First-principles data

r²SCAN+rVV10 with HSE06 band edges gives the rhombohedral CuAlO<sub>2</sub>(01-12)/orthorhombic BaZnF<sub>4</sub>(010) heterojunction a valence offset (film less substrate) of 4.41 eV and a conduction offset (film less substrate) of 0.739 eV.

r²SCAN predicts that Sn<sub>3</sub>PtLa (space group P2<sub>1</sub>/m, no. 11) has an interband ε2 (3 eV) of 17 and an interband ε2 (5 eV) of 8.6.

r²SCAN gives CrGaS<sub>3</sub> (space group Pnma, no. 62) (at a temperature of 600 K) a median free path (heat carriers) of 52 nm, a median speed (heat carriers) of 2.5 km/s and a median lifetime (heat carriers) of 20 ps.

PBEsol+DMFT at 600 K with U = 4.3 eV and a fixed double counting predicts that Nb3Co3C (space group Fd-3m) (u: 4.3, double counting: fixed, bands: pbesol, kelvin: 600) has a magnetic ions' share of the states at the poorer edge of the gap by DMFT, taken as 0 if there is no gap or a wide band sets it of 0.00 %.

r²SCAN predicts that SnGaPdIrSr (space group P4/nmm, no. 129) has a width of hyperbolic range of 0.00 eV and a mean interband ε2 from 800 to 2500 nm of 39.

rVV10 predicts that Cu<sub>3</sub>SbSe<sub>3</sub> (space group Pnma, no. 62) has a formation energy of -0.10 eV per atom. As measured, it has a formation enthalpy of -164 kJ/mol (298 K, EMF).

HSE06+SOC gives hole transport in WCaSr<sub>2</sub>O<sub>6</sub> (space group Fm-3m, no. 225) a Seebeck coefficient at 300 K (doping 1e+18 per cm³) of 740 μV/K, a Seebeck coefficient at 300 K (doping 1e+19 per cm³) of 542 μV/K, a Seebeck coefficient at 300 K (doping 1e+20 per cm³) of 345 μV/K and a Seebeck coefficient at 300 K (doping 1e+21 per cm³) of 162 μV/K.

r²SCAN+rVV10 with HSE06 band edges gives the Sr-terminated SrHfO<sub>3</sub>(101) (orthorhombic perovskite structure)/Fe(110) interface an electron barrier of 1.88 eV.